Computed values

Calculations on hexagonal SrIr5 [P6/mmm] with HSE12 yield a volume of the conventional unit cell of 105.0 Å³ and a number of formula units Z of 1. Calculations on orthorhombic LiMnVO4 [Cmcm] with DFT (PBEsol) (remark: not the ground state) yield a volume of the conventional unit cell (28 atoms) of 305.5 Å³. With HSE06+D3, we obtain for triclinic C10H6Te2 [P-1] a volume of the conventional unit cell (Z = 2) of 474.1 Å³ and a volume per atom of 13.17 Å³. With r2SCAN meta-GGA, we obtain for tetragonal ZrCuGe2 [P4/nmm] a volume of the conventional unit cell of 131.8 Å³ and a number of atoms in the cell of 8. Calculations on CaF2-type PtGa2 with DFT (PBE) yield a volume of the conventional unit cell of 218.2 Å³ and a number of formula units Z of 4. Calculations on MoFeP [P-62m] with r2SCAN meta-GGA yield a volume of the conventional unit cell of 109.8 Å³ and a number of atoms in the cell of 9. With r2SCAN meta-GGA, we obtain for stannite CuZn2InSe4 a volume of the conventional unit cell of 378.1 Å³ and a number of atoms in the cell of 16. Calculations on monoclinic MgCd4ZnSe3S3 [Pm] with MACE-MPA-0 (machine-learned potential) yield a volume of the conventional unit cell of 318.4 Å³, a number of atoms in the cell of 12 and a volume per atom of 26.54 Å³. Calculations on hexagonal Y3PdGa3Ge2 [P-62m] with r2SCAN meta-GGA yield a volume of the conventional unit cell of 178.7 Å³ and a number of atoms in the cell of 9. With r2SCAN meta-GGA, we obtain for tetragonal Th2N2Te [P42/nmc] a volume of the conventional unit cell (10 atoms) of 257.9 Å³. Calculations on CaK2Se2 [P-3m1] with MS0 yield a volume of the conventional unit cell (5 atoms) of 160.2 Å³. Calculations on trigonal Ca2Zn3 [P-3m1] with r2SCAN meta-GGA yield a volume of the conventional unit cell of 129.4 Å³ and a number of atoms in the cell of 5. With SevenNet-l3i5+D3(BJ) (machine-learned potential), we obtain for trigonal Zn3SiO2F6 [P-3m1] a volume of the conventional unit cell of 156.4 Å³ and a number of formula units Z of 1. With GAM, we obtain for orthorhombic AuCuAl [Ama2] a volume of the conventional unit cell (Z = 4) of 180.3 Å³. With r2SCAN meta-GGA, we obtain for hexagonal In7Al [P-6m2] a volume of the conventional unit cell of 202.8 Å³, a number of atoms in the cell of 8 and a volume per atom of 25.34 Å³. With DFT (PBEsol), we obtain for rhombohedral Ga3B2P3Sb2 [R3m] a volume of the conventional unit cell (hexagonal axes) of 577.0 Å³ and a number of atoms in the cell of 30.